| crystal | space group | theory | conventional cell volume (4 atoms) [Å³] | volume per atom [Å³] |
|---|---|---|---|---|
| Ag (elemental silver) | Fm-3m | PBEsol | 66.53 | 16.63 |